{"formula": "MgAgInSe2S", "sg": "P1", "case": "P1 order with 56% unlike pairs", "xc": "MACE-MPA-0 (machine-learned potential)", "E_form [eV/atom]": -0.71}